Simulation summary

| compound | symmetry | method | net magnetic moment [μB/formula unit] |
|---|---|---|---|
| Ca2Ag2SiO5 | P4/nbm | r2SCAN | 0.00 |
| Mn2Y3As2F7 | P4mm, #99 | r2SCAN+U | 0.00 |